DFT-PBE predicts that Sr2Ca3Y4O11 (space group No. 12) has a net magnetic moment μ of 0.00 Bohr magnetons per atom.
r2SCAN+D4 predicts that Ge5Te4Se (space group No. 160) has a net magnetic moment μ of 0.00 Bohr magnetons per atom.